First-principles data

When LiLaO2 (R-3m) is calculated with DFT-PBEsol, the cell volume V (hexagonal axes) is 168.2 Å³, the number of atoms in the cell is 12 and the volume per atom is 14.01 Å³.
When GdHIF (R-3m) is calculated with DFT-r2SCAN, the cell volume V (hexagonal axes, 24 atoms) is 472.6 Å³.